First-principles data

Calculations on GaO (gallium monoxide) [P41212, #92] with r²SCAN yield an energy above the convex hull of 61 meV per atom, a crystal binding energy relative to isolated atoms of 4.55 eV per atom and a density of 4.44 g/cm³.

Calculations on NaPb2PuO6 [R3, #146] with r²SCAN yield an energy above the convex hull of 75 meV per atom, a crystal binding energy relative to isolated atoms of 4.59 eV per atom, a density of 8.49 g/cm³ and a formation enthalpy with spin-orbit coupling of -1.885 eV per atom.

Calculations on GeIrSe [P21/c] with r²SCAN yield an energy above the convex hull of 0.0 meV per atom, a crystal binding energy relative to isolated atoms of 5.01 eV per atom, a density of 10.5 g/cm³ and a formation enthalpy with spin-orbit coupling of -0.491 eV per atom.

With r²SCAN, we obtain for TlGaP2S7 [C2, #5] an energy above the convex hull of 38 meV per atom, a crystal binding energy relative to isolated atoms of 3.38 eV per atom, a density of 3.52 g/cm³ and a formation enthalpy with spin-orbit coupling of -0.418 eV per atom.

With r²SCAN, we obtain for Bi3TiTaO9 [P21, #4] an energy above the convex hull of 0.0 meV per atom, a crystal binding energy relative to isolated atoms of 5.45 eV per atom, a density of 8.91 g/cm³ and a formation enthalpy with spin-orbit coupling of -2.128 eV per atom.

With r²SCAN+rVV10, we obtain for SrAs2S4 [P1, #1] an energy above the convex hull of 63 meV per atom, a crystal binding energy relative to isolated atoms of 3.70 eV per atom and a density of 3.41 g/cm³.

Calculations on Cs3K2PuF9 [P-3m1, #164] with r²SCAN+U yield an energy above the convex hull of 39 meV per atom and a density of 4.30 g/cm³.

Calculations on BaAgPuSe3 [Cmcm, #63] with r²SCAN+rVV10 yield an energy above the convex hull of 0.0 meV per atom, a crystal binding energy relative to isolated atoms of 4.56 eV per atom, a density of 7.33 g/cm³ and a formation enthalpy with spin-orbit coupling of -1.678 eV per atom.

Calculations on RbH5 [C2/m, #12] with r²SCAN yield an energy above the convex hull of 57 meV per atom, a crystal binding energy relative to isolated atoms of 2.10 eV per atom and a density of 1.95 g/cm³.

Calculations on KPuO2 [R-3m, #166] with r²SCAN yield an energy above the convex hull of 0.0 meV per atom, a crystal binding energy relative to isolated atoms of 5.16 eV per atom, a density of 7.53 g/cm³ and a formation enthalpy with spin-orbit coupling of -2.704 eV per atom.

With r²SCAN, we obtain for EuBeH4 [Pnma, #62] an energy above the convex hull of 0.0 meV per atom, a crystal binding energy relative to isolated atoms of 3.07 eV per atom and a density of 4.68 g/cm³.

With r²SCAN+U, we obtain for MgFeGe2O6 [C2/c, #15] an energy above the convex hull of 9 meV per atom and a density of 4.79 g/cm³.

Calculations on K4Re2OCl10 [I4/mmm, #139] with r²SCAN+rVV10 yield an energy above the convex hull of 16 meV per atom, a crystal binding energy relative to isolated atoms of 3.80 eV per atom, a density of 3.51 g/cm³ and a formation enthalpy with spin-orbit coupling of -1.694 eV per atom.

With r²SCAN, we obtain for LiScO2 (lithium scandate) [I41/amd, #141] an energy above the convex hull of 0.0 meV per atom, a crystal binding energy relative to isolated atoms of 6.07 eV per atom and a density of 3.44 g/cm³.

With r²SCAN+rVV10, we obtain for K3HfS3 [C2/m, #12] an energy above the convex hull of 62 meV per atom, a crystal binding energy relative to isolated atoms of 4.17 eV per atom, a density of 3.13 g/cm³ and a formation enthalpy with spin-orbit coupling of -1.496 eV per atom.

Calculations on Na3Bi2UTe6 [C2/m, #12] with r²SCAN+rVV10 yield an energy above the convex hull of 8 meV per atom, a crystal binding energy relative to isolated atoms of 3.27 eV per atom, a density of 6.33 g/cm³ and a formation enthalpy with spin-orbit coupling of -0.757 eV per atom.

Calculations on Ca5Po4Se [Immm] with r²SCAN+rVV10 yield an energy above the convex hull of 28 meV per atom, a crystal binding energy relative to isolated atoms of 4.10 eV per atom, a density of 5.68 g/cm³ and a formation enthalpy with spin-orbit coupling of -1.654 eV per atom.

With r²SCAN+rVV10, we obtain for RbGdMnSe3 [Cmcm] an energy above the convex hull of 0.0 meV per atom, a crystal binding energy relative to isolated atoms of 4.43 eV per atom and a density of 5.10 g/cm³.

Calculations on Sr3CaAu2 [C2/m, #12] with r²SCAN yield an energy above the convex hull of 44 meV per atom, a crystal binding energy relative to isolated atoms of 2.95 eV per atom, a density of 5.15 g/cm³ and a formation enthalpy with spin-orbit coupling of -0.570 eV per atom.

With r²SCAN+rVV10, we obtain for EuPSe3 [P21/c, #14] an energy above the convex hull of 0.0 meV per atom, a crystal binding energy relative to isolated atoms of 3.92 eV per atom and a density of 5.41 g/cm³.

Calculations on Na2SrPuS4 [P2/m, #10] with r²SCAN yield an energy above the convex hull of 37 meV per atom, a crystal binding energy relative to isolated atoms of 4.23 eV per atom, a density of 4.31 g/cm³ and a formation enthalpy with spin-orbit coupling of -1.858 eV per atom.

Calculations on Sr4P2O [P21/m, #11] with r²SCAN+rVV10 yield an energy above the convex hull of 125 meV per atom, a crystal binding energy relative to isolated atoms of 4.22 eV per atom and a density of 3.61 g/cm³.

With r²SCAN, we obtain for Ba8HfTi7O24 [I4mm] an energy above the convex hull of 6 meV per atom, a crystal binding energy relative to isolated atoms of 6.52 eV per atom, a density of 6.31 g/cm³ and a formation enthalpy with spin-orbit coupling of -3.433 eV per atom.

With r²SCAN+rVV10, we obtain for TlAc2US6 [R3, #146] an energy above the convex hull of 120 meV per atom, a crystal binding energy relative to isolated atoms of 5.28 eV per atom, a density of 6.01 g/cm³ and a formation enthalpy with spin-orbit coupling of -1.824 eV per atom.

With r²SCAN+rVV10, we obtain for BaLaAuS3 [Pnma] an energy above the convex hull of 40 meV per atom, a crystal binding energy relative to isolated atoms of 5.13 eV per atom, a density of 6.31 g/cm³ and a formation enthalpy with spin-orbit coupling of -1.879 eV per atom.

With r²SCAN+rVV10, we obtain for KLiSrCl4 [P21/m, #11] an energy above the convex hull of 46 meV per atom, a crystal binding energy relative to isolated atoms of 3.87 eV per atom and a density of 2.52 g/cm³.

With r²SCAN+rVV10, we obtain for molybdenum(VI) oxide-II an energy above the convex hull of 24 meV per atom, a crystal binding energy relative to isolated atoms of 5.71 eV per atom and a density of 4.84 g/cm³. Experimentally, MoO3 (Pnma) has a density of 4.7 g/cm³ (given as relative density). Experimentally, MoO3 (rhombic, Pnma) has a cohesive energy of 5.5367 eV per atom (0 K).

Calculations on Rb2MnBr3Cl [Ama2, #40] with r²SCAN+U+rVV10 yield an energy above the convex hull of 43 meV per atom and a density of 3.45 g/cm³.

With r²SCAN+U, we obtain for K2MnCl4·2H2O [I-42m, #121] an energy above the convex hull of 11 meV per atom and a density of 2.34 g/cm³. When K2MnCl4(H2O)2 (tetragonal, I4/mmm) is measured, the density is 2.284 g/cm³ (X-ray density).

Calculations on CoInGaO4 [Imma, #74] with r²SCAN+U yield an energy above the convex hull of 42 meV per atom and a density of 6.40 g/cm³.

Calculations on RbCuGa2Br8 [P-3, #147] with r²SCAN+rVV10 yield an energy above the convex hull of 23 meV per atom, a crystal binding energy relative to isolated atoms of 2.95 eV per atom and a density of 4.39 g/cm³.

With r²SCAN+rVV10, we obtain for Sr5SeS4 [C2/m, #12] an energy above the convex hull of 5 meV per atom, a crystal binding energy relative to isolated atoms of 4.94 eV per atom and a density of 3.85 g/cm³.